Calculated properties

According to rVV10, ScSiS3 [P-31m] has a unit cell volume (Z = 2) of 216.6 Å³ and a volume per atom of 21.66 Å³.

At the AFQMC level, fluorite cadmium(II) fluoride shows a unit cell volume (12 atoms) of 155.4 Å³.

According to PW91, zinc-blende indium(III) antimonide has a unit cell volume (8 atoms) of 287.6 Å³.

According to HSE06, delafossite YCuO2 [R-3m] has a unit cell volume (hexagonal axes) of 183.9 Å³ and a number of atoms in the cell of 12.

According to PBE+D3(BJ), Bi4AsTe4Br [C2/m] has a unit cell volume (Z = 2) of 637.4 Å³.

At the r2SCAN level, ScTi3C4 [Cmmm] shows a unit cell volume (Z = 2) of 171.0 Å³.

At the PBEsol level, Ga2AlP3 [I-4m2] shows a unit cell volume of 242.6 Å³ and a number of atoms in the cell of 12.

According to AM05, K2InI5 [C2] has a unit cell volume (16 atoms) of 832.2 Å³.